* Ca1 In1 O1 Y2 (#123): r2SCAN meta-GGA energy width ΔE of the hyperbolic window 0.07 eV, average interband ε₂ between 800 and 2500 nm 12